First-principles data

| crystal | method | valence-band offset (film minus the substrate) [eV] | conduction-band offset (film minus the substrate) [eV] |
|---|---|---|---|
| As2Te3(001) [C2/m] grown on MnSe(100) [Fm-3m] | r2SCAN+rVV10 with HSE06 band edges | -0.04 | -1.57 |